Computed values

MgMnO(AsO₄) (P2₁2₁2₁)
functional: r2SCAN+U
me*: 1.20 m_e

Ca₂Pt₃O₈ (R3̄m), temperature: 300
functional: Boltzmann equation in PET-MAD, on a structure that the potential relaxed and DFT didn't
off-diagonal fraction κOD/κL at room temperature (phonon Boltzmann transport, MLFF): 1.15 %
fractional four-phonon scattering rate Γ4/Γ_tot of heat-carrying phonons at room temperature from the Boltzmann transport equation (BTE) using an ML interatomic potential: 3.2 %
phonon mean-free-path at a normalised accumulated thermal conductivity of 0.5 at room temperature (Peierls–Boltzmann equation, ML interatomic potential): 100.4 nm
κph(300 K) along a from Boltzmann transport with a machine-learned force field: 26.01 W/(m K)
phononic thermal conductivity κph parallel to the crystallographic b axis at room temperature from the BTE with a machine learning potential (MLP): 26.01 W/(m K)
lattice thermal conductivity along the c axis at room temperature (BTE, MLIP): 13.48 W/(m K)

YMgPd (P-62m)
functional: r2SCAN meta-GGA
yttrium 4d density of states at the Fermi energy per eV per yttrium atom: 1.41
palladium 4d density of states at the Fermi energy per eV per palladium atom: 0.15

CaSi4O9 (P-6c2)
functional: r2SCAN meta-GGA
crystal density: 3.03 g/cm3
formation energy with respect to competing phases: 82 meV per atom
cohesive energy (E_coh): 6.31 eV/atom

Sc₂Ga₃ (Fdd2)
functional: r2SCAN meta-GGA
worst-axis ρ0λ: 28.6 ×10⁻¹⁶ Ω m²

CaSnSeS (Pmm2)
functional: HSE06 + SOC
intrinsic σ/τ at room temperature: 0.066 ×10¹⁸ per Ω m s
intrinsic σ/τ at 600 K: 0.58 ×10¹⁸ per Ω m s
intrinsic σ/τ at 900 K: 1.6 ×10¹⁸ per Ω m s

Ba₆IrPd (C2/m)
functional: r2SCAN+rVV10
calculated Eg^SOC: 0.00 eV

FeCu₂Ga₄ (I4/mmm)
functional: r2SCAN meta-GGA
remark: doubtful: a missing or small moment may come from starting with too little spin, or none
mean density of states in a window of roughly ±0.2 eV centred on EF: 0.436 states/eV per atom